According to r2SCAN+rVV10, CaGeTe2 (space group P4/mmm) has a cell volume V of 117.5 Å³ and a number of formula units Z of 1.
According to PBE, AgPO3 (space group R3m) has a cell volume V (hexagonal axes, 15 atoms) of 241.2 Å³ and a volume per atom of 16.08 Å³.
At the HSEsol level, MgHfPd2 (space group P4/mmm) shows a cell volume V of 68.32 Å³ and a number of formula units Z of 1.
According to LDA, YLiO2 (space group P63/mmc) has a cell volume V (8 atoms) of 115.4 Å³.
At the r2SCAN level, CaInN (space group P4/nmm) shows a cell volume V (6 atoms) of 109.5 Å³ and a volume per atom of 18.25 Å³.
At the PET-OMAD-S (machine-learned potential) level, SrPb3 (space group Pm-3m) shows a cell volume V (Z = 1) of 120.8 Å³ and a volume per atom of 30.20 Å³.
According to SevenNet-l3i5+D3(BJ) (machine-learned potential), InGa2AlO6 (space group Cm) has a cell volume V of 226.7 Å³ and a number of formula units Z of 2.
According to N12, Rb6OTe2 (space group Fm-3m) has a cell volume V of 1391 Å³, a number of formula units Z of 4 and a volume per atom of 38.64 Å³.